Calculated properties

(111) Pt$_6$CuGa surface (Fm$\bar{3}$m); RPA, on RPBE's structures; RPA adsorption energy of CO: -1.43 eV